DFT results

DFT-r2SCAN gives Ni5ScGe2 (Immm) a states at the Fermi level of 0.60 per eV per atom.
DFT-HSE06 predicts that vanadium(II) selenide (VSe) (P63/mmc) (-2.4% biaxial strain in the (10-10) plane) (remark: not the ground state) has a largest spin moment on one atom of 2.713 μB.